Simulation summary

formula, symmetry, functional, result
zinc nickel manganese oxide (ZnNiMnO4), "P4122, No. 91", r2SCAN+U, unit cell volume 283.6 Å³; number of atoms in the cell 28
Ru2TaSn intermetallic, "I4/mmm, No. 139", DFT (r2SCAN), volume of the conventional unit cell (Z = 2) 128.5 Å³
magnesium tantalum oxide (Mg3TaO5), "P1, No. 1", DFT (r2SCAN), unit cell volume (54 atoms) 556.7 Å³
strontium nickel arsenide (SrNi2As2), "I4/mmm, No. 139", MACE-MPA-0 (machine-learned potential), unit cell volume 179.5 Å³; number of atoms in the cell 10; volume per atom 17.95 Å³
Ca3PbBr6Cl2, "C2/m, No. 12", r2SCAN+rVV10, unit cell volume 756.2 Å³; number of formula units Z 2
yttrium scandium fluoride (YScF6), "C2, No. 5", SevenNet-l3i5+D3(BJ) (machine-learned potential), unit cell volume (16 atoms) 300.6 Å³
Ba2SrSc, P4mm, PET-MAD-S 1.6 (machine-learned potential), unit-cell volume 191.3 Å³; number of atoms in the cell 4
WHf2MoS5Se3, "Pm, No. 6", optB88-vdW, unit cell volume 254.0 Å³; number of formula units Z 1
ScInSi2O7, C2, MACE-MPA-0 (machine-learned potential), cell volume (Z = 2) 268.1 Å³
AuAgPdSn intermetallic, "P3m1, No. 156", SevenNet-l3i5 (machine-learned potential), cell volume (Z = 1) 86.46 Å³; volume per atom 21.61 Å³
hafnium tin oxide (HfSnO4), "P-421m, No. 113", DFT (PBEsol), conventional cell volume 147.7 Å³; number of atoms in the cell 12
LaYPtZn, Amm2, r2SCAN+SOC, cell volume (8 atoms) 196.0 Å³
titanium tungsten aluminum carbide (Ti2W2AlC3), "P63/mmc, No. 194", DFT (r2SCAN), conventional cell volume 185.4 Å³; number of formula units Z 2
NbMo6 intermetallic, "R-3m, No. 166", r2SCAN+SOC, "unit cell volume (hexagonal axes, 21 atoms) 334.5 Å³"
Zn2SiSe4, I-42d, DFT (PBEsol), cell volume V (Z = 4) 632.0 Å³
BaCdBiF, P4/nmm, DFT (r2SCAN), unit cell volume 215.3 Å³; number of atoms in the cell 8; volume per atom 26.91 Å³
HfGeSiN4, "I212121, No. 24", DFT (PBEsol), unit cell volume (Z = 4) 307.8 Å³; volume per atom 10.99 Å³
Li4RhO4, P42/mnm, DFT (r2SCAN), unit cell volume (Z = 2) 196.7 Å³; volume per atom 10.93 Å³
Mn2FeSi12, P-1, DFT (PBE), unit-cell volume 435.9 Å³; number of formula units Z 2; volume per atom 14.53 Å³
In4Ga2P3Sb3, "Cm, No. 8", DFT (LDA), volume of the unit cell 652.0 Å³; number of atoms in the cell 24; volume per atom 27.17 Å³
yttrium platinum antimonide (YPtSb), "F-43m, No. 216", hybrid DFT (HSE06), unit cell volume (Z = 4) 282.0 Å³
C14H12B2O4, "P21/c, No. 14", r2SCAN+rVV10, unit cell volume (Z = 2) 608.0 Å³; volume per atom 9.500 Å³
thallium manganese fluoride (TlMnF4), "P-1, No. 2", r2SCAN+U+rVV10, unit cell volume 86.34 Å³; number of formula units Z 1
NaPbTiOsO6, "F-43m, No. 216", r2SCAN+rVV10, cell volume V 469.6 Å³; number of atoms in the cell 40; volume per atom 11.74 Å³